DFT results

Crystal; Space group; Case; Functional; Remark; Result
zinc-blende BePo; F-43m; -; DFT-r2SCAN; signs depend on the cell's orientation; electrooptic constant r41 0.91 pm/V
Cu2BeSnTe4; I-4; -; HSE06 + spin-orbit coupling; -; "electrical conductivity per relaxation time σ/τ of the undoped material at 300 K 1.9e-05 ×10¹⁸ per Ω m s; electrical conductivity per relaxation time σ/τ of the undoped material at 600 K 0.016 ×10¹⁸ per Ω m s; electrical conductivity per relaxation time σ/τ of the undoped material at 900 K 0.20 ×10¹⁸ per Ω m s"
SrTa2O6; C2/m; -; DFT-r2SCAN; -; "electron effective mass along the b axis 0.60 m₀; me* (⊥ bc) 1.8 m₀; effective electron mass in the c direction 6.1 m₀"
β-Ga2O3; C2/m; vacancy on the Ga sublattice complexed with a S atom occupying an O lattice site; DFT-HSE06; "S_O–v_Ga(+3) can rearrange into a lower defect; S_O–v_Ga can rearrange into a lower defect"; "(3+/0) level relative to the valence band maximum 2.53 eV; (3+/0) level's depth below the conduction band minimum 1.65 eV"
Ca3Rh4Al12 (10-10) surface; P63/mmc; top layer a half layer of Ca, then 4 Al; DFT-r2SCAN; -; "surface energy γ̄ (mean of top and bottom surfaces) 1.34 J m⁻²; average isotropic surface stress (positive = tensile) 1.6 N/m"
LiZn4P3; R-3m; -; DFT-r2SCAN; -; CBM effective mass 0.26 m₀
NaAgAl2Te4; I-4; -; r²SCAN + spin-orbit coupling; -; "ΔSO 0.71 eV; energy separation of the spin-split valence bands 33 meV; VB spin-splitting coefficient α 0.40 eV Å; spin splitting ΔCB 0.00 meV"
KGaAs2O7; P-1; -; DFT-r2SCAN; -; "elastic stiffness C44 38.7 GPa; elastic stiffness C55 32.1 GPa; elastic stiffness C66 42.8 GPa; elastic stiffness C14 2.1 GPa; elastic stiffness C15 3.9 GPa; elastic stiffness C16 3.0 GPa"
KLaP4O12; P21; at 300 K; DFT-r2SCAN; -; isochoric heat capacity per unit volume 1.90 MJ/(m³ K)
MgGa2Bi; P4/mmm; -; DFT-r2SCAN; -; "modulus of the gallium nuclear quadrupole coupling e²Qq/h 10.5 MHz; highest pure quadrupole resonance frequency of gallium 5.43 MHz; main component Vzz of the EFG tensor at Bi 49.5 ×10²¹ V/m²; ηQ(Bi) 0.00; modulus of the bismuth nuclear quadrupole coupling e²Qq/h 505 MHz; highest pure quadrupole resonance frequency of bismuth 84.2 MHz"
Hg4Te3Se; P-4m2; -; r²SCAN+rVV10; -; magnetic moment per atom 0.00 μB/atom
Li4RhOsO6; C2; -; DFT-r2SCAN; -; magnetic moment per atom 0.00 μB/atom
Heusler Co2MnSi; -; dilute Zr impurity; DFT-r2SCAN; "it replaces Mn; with a chemical potential of -1.0 eV for the replaced atom"; solution energy E_sol (elemental solute reference) -0.58 eV
Co3O4; Fd-3m; neutral vacancy on the O sublattice, O-rich; r²SCAN+U; -; formation enthalpy 4.58 eV
Cu3ZnNi4O12; Im-3; -; r²SCAN+U; -; enthalpy of formation -0.77 eV per atom
ZrTa5C6; C2/m; -; DFT-r2SCAN; -; "modulus of rigidity 222 GPa; Young's modulus (Y) 541 GPa; Poisson's ratio (μ) 0.22; density ρ 13 g/cm3; modulus of hydrostatic compression 321 GPa; universal anisotropy index A^U 0.20"
Be2PoTe (1 1 0) surface; Pna21; -; r²SCAN+rVV10; -; γ_surf 0.48 J m⁻²
YNiLi; Pmma; -; DFT-HSE06; -; calculated band gap Eg 0.00 eV
SrMg2Ga4Al; R-3m; -; DFT-r2SCAN; -; "modulus of the magnesium nuclear quadrupole coupling e²Qq/h 2.26 MHz; highest pure quadrupole resonance frequency of magnesium 0.679 MHz; main component Vzz of the EFG tensor at Al -2.63 ×10²¹ V/m²; ηQ(Al) 0.00; modulus of the aluminum nuclear quadrupole coupling e²Qq/h 9.31 MHz; highest pure quadrupole resonance frequency of aluminum 2.79 MHz"
HfCoRh4Zn2; P4/mmm; -; DFT-r2SCAN; -; incompressibility 203 GPa
CdSnBr6; R-3; -; BEEF-vdW; -; elastic Debye temperature θD 150.3 K
BaNiZrS3 (0 0 1) surface; Cmcm; top layer S, then Zr; DFT-r2SCAN; -; workfunction 4.72 eV
hexagonal InGaO3(11-20) covered by cubic ZnSe(110); -; -; r²SCAN+rVV10 with HSE06 band edges; -; "valence band offset of ZnSe with respect to InGaO3 2.05 eV; conduction band offset of ZnSe with respect to InGaO3 1.10 eV"
NaCd4P3; R-3m; hole carriers; r²SCAN + spin-orbit coupling; The undoped crystal's own electrons and holes change the coefficient by 10 μV/K or more up to 10¹⁸ per cm³ at 600 K and up to 10¹⁹ at 900 K, and the second set's often at heavier doping and lower temperature too. Those values, of which some even have their sign reversed, hang on the gap, and on giving electrons and holes the same relaxation time. r2SCAN usually makes a gap too narrow. HSE06 gives these bands a gap of 0.65 eV; "thermopower S with 1e+18 carriers/cm³ at 600 K 246 uV/K; thermopower S with 1e+19 carriers/cm³ at 600 K 377 uV/K; thermopower S with 1e+20 carriers/cm³ at 600 K 193 uV/K; thermopower S with 1e+21 carriers/cm³ at 600 K 74 uV/K"